1. Mg4TiPt5 (space group P4/mmm): r²SCAN stiffness coefficient c11 235 GPa, stiffness coefficient c12 76.0 GPa, stiffness coefficient c13 122 GPa, stiffness coefficient c33 180 GPa, stiffness coefficient c44 88.0 GPa, stiffness coefficient c66 62.2 GPa
2. La5Al2Sn5 (space group C2/m): r²SCAN stiffness coefficient c44 36.2 GPa, stiffness coefficient c55 20.4 GPa, stiffness coefficient c66 47.8 GPa, stiffness coefficient c15 3.2 GPa, stiffness coefficient c25 -11.3 GPa, stiffness coefficient c35 9.9 GPa
3. LaPt4Al6 (space group P-6m2): r²SCAN stiffness coefficient c11 223 GPa, stiffness coefficient c12 114 GPa, stiffness coefficient c13 112 GPa, stiffness coefficient c33 230 GPa, stiffness coefficient c44 65.6 GPa
4. V12MnGe3 (space group Pmmm): r²SCAN stiffness coefficient c11 318 GPa, stiffness coefficient c12 110 GPa, stiffness coefficient c13 110 GPa, stiffness coefficient c22 337 GPa, stiffness coefficient c23 98.8 GPa, stiffness coefficient c33 323 GPa